First-principles data

DFT (r2SCAN) predicts that ScZr₂Al (space group Cmcm) has a formation energy from the elements of -0.3 eV atom⁻¹.
DFT (r2SCAN) predicts that KCu₂H₃P₂O₈F₂ (space group C2/m) has a formation energy from the elements of -1.8 eV atom⁻¹.
DFT (r2SCAN) gives dinickel germanide (space group Pmmn) a formation energy from the elements of -0.2 eV atom⁻¹. In experiments on Ni2Ge (Pnma), the formation enthalpy is -111 kJ/mol.
vdW-DF2 predicts that K₃Mo₁₀O₃₀ (space group C2/m) has a formation energy from the elements of -2.3 eV atom⁻¹.
DFT (PBEsol) gives LiCuSc₂Se₄ (space group I-42m) a formation energy from the elements of -1.2 eV atom⁻¹.
r²SCAN+rVV10 predicts that V5Se8 (space group C2/m) has a formation energy from the elements of -0.9 eV atom⁻¹.
AM05 gives CsNaPH (space group P3m1) (remark: doubtful: it includes the strain energy of another functional's geometry) a formation energy from the elements of -0.4 eV atom⁻¹.
DFT-LDA gives KRhGeS₄ (space group Imma) (remark: doubtful: it includes the strain energy of another functional's geometry) a formation energy from the elements of -0.7 eV atom⁻¹.
DFT-LDA predicts that Mg₂CdSnSe₄ (space group Pmm2) (remark: doubtful: it includes the strain energy of another functional's geometry) has a formation energy from the elements of -0.8 eV atom⁻¹.
DFT (r2SCAN) gives ScIn2CrS6 (space group R3) a formation energy from the elements of -1.1 eV atom⁻¹.
DFT (r2SCAN) gives NdGa₂Al₂ (space group I4/mmm) a formation energy from the elements of -0.5 eV atom⁻¹.
DFT-LDA gives Hf₄GaS₈ (space group F-43m) (remark: doubtful: it includes the strain energy of another functional's geometry) a formation energy from the elements of -1.6 eV atom⁻¹.
DFT (PBEsol) predicts that Zr₂SnB (space group R-3m) has a formation energy from the elements of -0.6 eV atom⁻¹.
DFT (r2SCAN) gives Mg₃Zn₂Ga₃ (space group Pmmm) a formation energy from the elements of -0.1 eV atom⁻¹.
DFT (PBEsol) gives LuSc2InN4 (space group P4/mmm) a formation energy from the elements of -1.4 eV atom⁻¹.
optPBE-vdW gives Ta₂WAl (space group P4/mmm) a formation energy from the elements of -0.1 eV atom⁻¹.